Simulation summary

Q: What does r²SCAN+U+rVV10 give for monoclinic FeSnCl4 (space group P2_1/c)?
A: The Fe 3d orbital occupancy per atom is 6.2, the Fe 3d-band center vs. VBM (occupied states) is -3.68 eV, the Sn 5s orbital occupancy per atom is 1.9, the Sn 5s-band center vs. VBM (occupied states) is -4.77 eV, the Sn 5p orbital occupancy per atom is 1.3 and the Cl 3p orbital occupancy per atom is 5.5.

Task: estimate the r²SCAN shifted to the HSE06 gap result for tetragonal RbLiOsO4 (space group I-4).
Answer: n(0) 1.83, high-frequency relative permittivity 3.34, refractive index at 589 nm 1.93, birefringence Δn at long wavelengths 0.225, birefringence at 589 nm 0.257 and direct absorption onset at α = 1 μm⁻¹ 2.58 eV

Task: estimate the r²SCAN+rVV10 result for P42/mnm GeO2(100) on I-43d Bi4Si3O12(110).
Answer: work of separation W_sep 0.78 J/m^2, shortest interfacial contact distance 1.80 Å and interfacial dipole energy 1.12 eV

Q: What does r²SCAN give for the La 3d XPS peak of orthorhombic La3Pt4Zn4 (space group Immm) (reference: fcc lanthanum, in space group 225)?
A: The initial-state component of the XPS chemical shift is -0.39 eV.

Task: estimate the HSE06 result for Cl on O's site next to a vacancy of O in α-Al2O3 (space group R-3c).
Answer: association energy for Cl_O^{•} + V_O^{••} → (Cl_O–V_O)^{•••} (positive if bound) -0.35 eV, association energy for Cl_O^{•} + V_O^{•} → (Cl_O–V_O)^{••} (positive if bound) -0.21 eV, association energy for Cl_O^{•} + V_O^{×} → (Cl_O–V_O)^{•} (positive if bound) 0.29 eV and association energy for Cl_O^{•} + V_O′ → (Cl_O–V_O)^{×} (positive if bound) 1.56 eV

Q: What does r²SCAN+rVV10 give for triclinic C10H18O3 (space group P-1)?
A: The shear modulus G is 4.8 GPa, the elastic modulus is 12.7 GPa, the Poisson's ratio ν is 0.33, the D_calc is 1.30 g/cm³, the B is 12.4 GPa and the elastic anisotropy (universal index) is 4.4.

Task: estimate the r²SCAN result for hexagonal Tc6PdPt (space group P-6m2).
Answer: ρλ product along the least favorable axis 14.2 ×10⁻¹⁶ Ω m²

Task: estimate the r²SCAN result for the orthorhombic ErAsTe (101) surface (space group Pnma) (ErTe-terminated, with Te beneath, from the bulk band edges) (remark: 4f levels left out).
Answer: VBM depth below vacuum 4.2 eV